MoWSe<sub>4</sub> (Pmma) was studied in r²SCAN+rVV10, where its unit cell volume equals 248.0 Å³ and its number of atoms in the cell equals 12. Within rev-vdW-DF2, BeBrCl (Ima2) is found to have a conventional cell volume (Z = 4) of 288.7 Å³ and a volume per atom of 24.05 Å³. Y4NS3 (Cmmm) was studied in DFT (LDA), where its cell volume equals 295.7 Å³ and its number of atoms in the cell equals 16. Within DFT (r2SCAN), Ta<sub>3</sub>HfC<sub>3</sub>Si (R3m) is found to have a volume of the unit cell (hexagonal axes, 24 atoms) of 309.3 Å³. Within DFT (r2SCAN), LiGe (Cmcm) is found to have a unit cell volume (Z = 4) of 136.2 Å³. Within DFT (r2SCAN), BaSrTiS4 (I4mm) is found to have a unit cell volume (Z = 2) of 345.2 Å³. Within DFT (r2SCAN), NiFe<sub>3</sub>Mn (I4mm) (remark: doubtful) is found to have a cell volume V of 120.7 Å³ and a number of formula units Z of 2. Within DFT (r2SCAN), ZnSiO<sub>3</sub> (R3c) is found to have a cell volume V (hexagonal axes, Z = 6) of 251.2 Å³ and a volume per atom of 8.372 Å³. Ag₂BeSiS₄ (#82) was studied in r²SCAN+rVV10, where its cell volume V equals 301.8 Å³ and its number of formula units Z equals 2. Within DFT (r2SCAN), Au<sub>4</sub>Pt<sub>5</sub>Pd<sub>3</sub> (P-1) is found to have a conventional cell volume (Z = 2) of 381.8 Å³ and a volume per atom of 15.91 Å³. Ru<sub>3</sub>NbTaCa (I4/mmm) was studied in SevenNet-l3i5 (machine-learned potential), where its volume of the unit cell equals 417.0 Å³ and its number of formula units Z equals 4. Within DFT (LDA), ZnEr<sub>2</sub>BaO<sub>5</sub> (Pnma) is found to have a unit cell volume (36 atoms) of 461.2 Å³. Within DFT (PBEsol), Ga<sub>5</sub>In<sub>3</sub>As<sub>8</sub> (P3m1) is found to have a volume of the unit cell of 395.5 Å³ and a number of formula units Z of 1. InSe (I4/mmm) was studied in PET-OMat-S (machine-learned potential), where its cell volume V equals 205.2 Å³ and its number of atoms in the cell equals 8. NbAcBa<sub>2</sub>O<sub>6</sub> (R-3) was studied in DFT (r2SCAN), where its conventional cell volume (hexagonal axes, Z = 3) equals 503.4 Å³. AuV<sub>2</sub>Ta<sub>6</sub> (Immm) was studied in DFT (r2SCAN), where its volume of the conventional unit cell equals 305.0 Å³, its number of formula units Z equals 2 and its volume per atom equals 16.94 Å³. Within SevenNet-l3i5 (machine-learned potential), Ni<sub>5</sub>Pt<sub>2</sub>Fe<sub>3</sub> (P4/mmm) is found to have a cell volume (10 atoms) of 121.3 Å³. NiCs<sub>4</sub>O<sub>5</sub> (P-1) was studied in r²SCAN+U, where its cell volume V (20 atoms) equals 493.0 Å³. Within SevenNet-l3i5 (machine-learned potential), Sn<sub>2</sub>PbBaO<sub>6</sub> (Pmm2) is found to have a volume of the conventional unit cell of 145.2 Å³ and a number of formula units Z of 1. Within DFT (r2SCAN), Zn3MoN4 (Pmn21) is found to have a cell volume V of 193.6 Å³, a number of formula units Z of 2 and a volume per atom of 12.10 Å³. Within r²SCAN+D3(BJ), AgCuN<sub>2</sub>C<sub>2</sub>O<sub>2</sub> (C2/m) is found to have a cell volume V (Z = 2) of 226.1 Å³ and a volume per atom of 14.13 Å³. C<sub>6</sub>H<sub>2</sub>ClN<sub>3</sub>O<sub>6</sub> (P2<sub>1</sub>/c) was studied in r²SCAN+rVV10, where its volume of the conventional unit cell equals 847.4 Å³ and its number of atoms in the cell equals 72. Within r²SCAN+rVV10, ZnLaCl<sub>5</sub> (C2/c) is found to have a conventional cell volume (Z = 4) of 869.7 Å³. Within CHGNet 0.3.0 (machine-learned potential), Al (Fm-3m) is found to have a conventional cell volume of 66.08 Å³ and a number of atoms in the cell of 4. Within DFT (PBEsol), TeSO<sub>4</sub> (Ima2) is found to have a volume of the conventional unit cell (24 atoms) of 358.5 Å³. Y<sub>4</sub>O<sub>5</sub> (P-3m1) was studied in DFT (r2SCAN), where its unit cell volume equals 142.7 Å³, its number of atoms in the cell equals 9 and its volume per atom equals 15.86 Å³. Within DFT (r2SCAN), In<sub>2</sub>IrNa (Cmcm) is found to have a unit-cell volume (Z = 4) of 347.0 Å³. Hf<sub>2</sub>In<sub>2</sub>O<sub>7</sub> (C2/m) was studied in DFT (PBEsol), where its unit cell volume equals 328.9 Å³ and its number of formula units Z equals 2. GaMgYS<sub>4</sub> (Imma) was studied in DFT (r2SCAN), where its unit cell volume equals 606.2 Å³ and its number of formula units Z equals 4. Within DFT (r2SCAN), Cu<sub>2</sub>KS<sub>3</sub> (P2<sub>1</sub>/c) is found to have a cell volume of 549.6 Å³ and a number of formula units Z of 4. Within DFT (r2SCAN), Zn7S4Se3 (R3m) is found to have a unit cell volume (hexagonal axes, Z = 3) of 876.9 Å³. SnHf<sub>2</sub>O<sub>6</sub> (I4/mmm) was studied in SevenNet-0 (machine-learned potential), where its unit cell volume equals 200.7 Å³, its number of atoms in the cell equals 18 and its volume per atom equals 11.15 Å³.